Q: What does PET-MAD-S 1.6 (machine-learned potential) give for cubic Zn2CuRu (Fm-3m)?
A: The frequency of the lowest Γ-point optical mode (negative values denote imaginary frequencies) is 160.4 cm⁻¹.

Q: What does r²SCAN give for tetragonal Co2WTi3 (P4/mmm)?
A: The enthalpy of formation is -0.23 eV/atom.